Crystal	Space group	Case	Theory	Remark	Energy of the cheapest swap of two unlike atoms [eV]
LaPt	Pnma, no. 62	elements: metals	r2SCAN meta-GGA	another defect is cheaper	5.67
TaCo	Pm-3m, no. 221	elements: metals	r2SCAN meta-GGA	-	2.22
L12 ZrAl3	-	-	r2SCAN meta-GGA	-	2.41
Fe2Co	I4/mmm, no. 139	-	r2SCAN meta-GGA	-	0.35
Fe3Ni3B2	P2_1, no. 4	-	r²SCAN+rVV10	-	-0.17
Ca3In2O6	Pmc2_1, no. 26	elements: metals	r2SCAN meta-GGA	-	-0.22
tetragonal TlInTe2	I4/mcm	-	r²SCAN+rVV10	-	1.29
ScGe2	Cmcm, no. 63	-	r2SCAN meta-GGA	-	2.65